DFT-r2SCAN run on RbAuBr4 (space group P21/c) finished: volume of the unit cell (12 atoms) = 416.2 Å³, volume per atom = 34.68 Å³
r2SCAN+rVV10 run on Zn2SnO3(CO3) (space group P2/m) finished: volume of the unit cell = 877.6 Å³, number of formula units Z = 8, volume per atom = 10.97 Å³
DFT-r2SCAN run on BiVO4 (space group P213) finished: volume of the unit cell (24 atoms) = 343.9 Å³
DFT (LDA) run on CsBrF2 (space group Pnnm) finished: volume of the unit cell = 198.7 Å³, number of formula units Z = 2, volume per atom = 24.83 Å³
DFT (LDA) run on LiTaRuSi (space group F-43m) finished: volume of the unit cell (Z = 4) = 210.3 Å³
DFT-PBE run on AgCuAl4 (space group Cmme) finished: volume of the unit cell = 394.7 Å³, number of atoms in the cell = 24
DFT-r2SCAN run on RbNaPd4P4 (space group Amm2) finished: volume of the unit cell = 433.4 Å³, number of formula units Z = 2, volume per atom = 21.67 Å³
HISS run on Ti6PdSb (space group Pm-3) finished: volume of the unit cell (Z = 1) = 133.0 Å³, volume per atom = 16.63 Å³
DFT-HSE06 run on Ba2SO (space group Pnnm) finished: volume of the unit cell = 217.6 Å³, number of atoms in the cell = 8
DFT (LDA) run on GaP finished: volume of the unit cell = 160.5 Å³, number of atoms in the cell = 8, volume per atom = 20.07 Å³
DFT-r2SCAN run on Ag2CuSn (space group Imm2) finished: volume of the unit cell (8 atoms) = 138.6 Å³
DFT-r2SCAN run on KFe3SiO7 (space group Cm) finished: volume of the unit cell = 326.9 Å³, number of formula units Z = 2
DFT-r2SCAN run on TaMoW2 (space group P4/mmm) finished: volume of the unit cell = 65.03 Å³, number of atoms in the cell = 4, volume per atom = 16.26 Å³
revPBE0 run on Hg2Ge2P3As (space group C2) finished: volume of the unit cell = 373.0 Å³, number of formula units Z = 2
DFT (LDA) run on CuSO4 (space group F-43m) finished: volume of the unit cell = 466.8 Å³, number of formula units Z = 4
MS0 run on Fr3KCl4 (space group Cmmm) finished: volume of the unit cell = 672.5 Å³, number of formula units Z = 2, volume per atom = 42.03 Å³
DFT-PBEsol run on SrNbNO2 (space group P4mm) finished: volume of the unit cell (Z = 1) = 67.80 Å³, volume per atom = 13.56 Å³
DFT-r2SCAN run on Ti3CrC (space group P2/m) finished: volume of the unit cell (40 atoms) = 551.2 Å³
BLYP run on β-pyrochlore KOs2O6 finished: volume of the unit cell (72 atoms) = 1087 Å³, volume per atom = 15.10 Å³
DFT-PBEsol run on In5GaP4Sb2 (space group C222) finished: volume of the unit cell (24 atoms) = 653.0 Å³
PET-OMAD-S (machine-learned potential) run on ordered Hg0.25Zn0.75S (space group Pm) finished: volume of the unit cell (8 atoms) = 164.8 Å³
DFT-r2SCAN run on ordered HgSe0.75S0.25 (space group Amm2) finished: volume of the unit cell (16 atoms) = 482.3 Å³, volume per atom = 30.14 Å³
DFT-HSE06 run on MgCdHg2Se4 (space group P3m1) finished: volume of the unit cell (16 atoms) = 458.1 Å³
DFT-PBE run on Hf3NbTi4Si8 (space group Pmm2) finished: volume of the unit cell = 254.5 Å³, number of atoms in the cell = 16, volume per atom = 15.90 Å³